Computed values

| formula | space group | case | functional | remark | electronic specific heat coefficient Cel/T [mJ/(mol K²)] |
|---|---|---|---|---|---|
| HfPtVS6 | P312 | - | PBEsol+DMFT | - | 56.745 |
| TiNbSe | P4/nmm | - | PBEsol+DMFT | - | 5.052 |
| V6Sn2O | P-3m1 | keeping the Ti6Sn2O lattice | PBEsol+DMFT | - | 24.912 |
| BaNi | P63/mmc | - | PBEsol+DMFT | doubtful: the k-mesh, or the interpolation on it, may be too coarse | 3.622 |
| SrRuFeP2 | I-4m2 | - | PBEsol+DMFT | - | 6.715 |
| LaRh2Zn3 | P6/mmm | - | PBEsol+DMFT | - | 7.788 |
| FeSi2 | Fm-3m | (111)-plane biaxial strain: +1% | PBEsol+DMFT | - | 9.399 |
| Zr2VS2Se4 | P3m1 | - | PBEsol+DMFT | - | 33.165 |
| TaRh3 | P63/mmc | (0001) slab, 11.0 Å slab | PBEsol+DMFT | - | 17.372 |
| La3Pd2O7 | I4/mmm | - | PBEsol+DMFT | - | 10.97 |
| Zr2RuGe | P21/m | - | PBEsol+DMFT | - | 4.812 |
| Mo2CoRh5 | Amm2 | - | PBEsol+DMFT | - | 23.592 |
| SrMo2Si2C | P4/mmm | - | PBEsol+DMFT | - | 8.880 |
| Ti6C3S2 | C2/m | (100)-plane biaxial strain: +1% | PBEsol+DMFT | - | 12.63 |
| Mo2SnS6 | P-3m1 | keeping the Zr2SnS6 lattice | PBEsol+DMFT | - | 26.433 |
| Ta2WB2 | - | (100) film, ≈12-Å-thick layer with the outermost Ta substituted by Ti, indices in the ordered crystal's lattice basis | PBEsol+DMFT | - | 6.960 |
| V6CO2 | P-31m | - | PBEsol+DMFT | - | 25.119 |
| Ru2CuAl3 | Cmmm | - | PBEsol+DMFT | - | 5.178 |
| ScPtPdZn | I-4m2 | - | PBEsol+DMFT | - | 3.696 |
| MgCoSn2 | Cmcm | keeping the MgIrSn2 lattice | PBEsol+DMFT | - | 6.396 |
| Fe | P6/mmm | (11-20) slab, 7.6 Å slab | PBEsol+DMFT | - | 10.71 |
| Pt3Ni2 | C2/m | keeping the Rh3Ni2 lattice | PBEsol+DMFT | - | 27.805 |
| CoPt3Ni4 | Imm2 | +1% biaxial strain in the (100) plane | PBEsol+DMFT | - | 109.36 |
| Co6N | P-31m | - | PBEsol+DMFT | - | 125.16 |
| FeIr3 | Pm-3m | - | PBEsol+DMFT | not the ground state | 14.612 |
| WCr | Pm-3m | - | PBEsol+DMFT | - | 3.486 |
| W2VSe6 | C2/m | - | PBEsol+DMFT | - | 27.279 |
| Nb5Mn4Ru | P4/mmm | - | PBEsol+DMFT | - | 13.11 |
| HfTiW2Si2 | Amm2 | - | PBEsol+DMFT | - | 7.386 |
| CoPtCu | P4mm | (110) slab, 5.7 Å slab | PBEsol+DMFT | - | 75.03 |
| Nb2MoPt | Fm-3m | - | PBEsol+DMFT | - | 14.880 |
| CoCuAl2 | Fm-3m | (110) surface, 6.1 Å film | PBEsol+DMFT | - | 6.788 |